DFT results

* Zr2Pt2PbSn (space group #160): DFT (PBEsol) (remark: doubtful) mean electronic relative permittivity 18.24, long-wavelength refractive index (mean over directions) 4.271